DFT results

| formula | symmetry | method | result |
|---|---|---|---|
| monoclinic CoAuF5 | No. 15 | r2SCAN+U | Neel temperature 22 K; mean field temperature 38 K; Curie Weiss temperature -25 K; magnon bandwidth 7.3 meV; fastest magnon speed 3.2 km/s; slowest magnon speed 1.2 km/s |
| orthorhombic CsGdZnS3 | No. 63 | r2SCAN+rVV10 | Neel temperature 4.1 K; mean field temperature 9.9 K; Curie Weiss temperature -9.8 K; magnon bandwidth 0.73 meV; fastest magnon speed 0.39 km/s |
| cubic CsVF3 | No. 221 | r2SCAN+U | Neel temperature 72 K; mean field temperature 99 K; Curie Weiss temperature -101 K; magnon bandwidth 17 meV; fastest magnon speed 6.4 km/s |
| cubic Cu3As4O6F6 | No. 197 | r2SCAN+U | Neel temperature 39 K; mean field temperature 59 K; Curie Weiss temperature -57 K; magnon bandwidth 31 meV; fastest magnon speed 11 km/s |